According to r²SCAN, Hf2ZrIr2In3 (Amm2) (remark: metallic, and in good metals electrons carry most of the heat) has a ratio of bulk modulus to shear modulus of 2.24, a v_l of 4.27 km/s, a sound velocity v_T (shear mode) of 2.26 km/s, an average acoustic velocity of 2.52 km/s, a Debye characteristic temperature of 278 K and a κ_ph,min of 0.67 W/(m·K).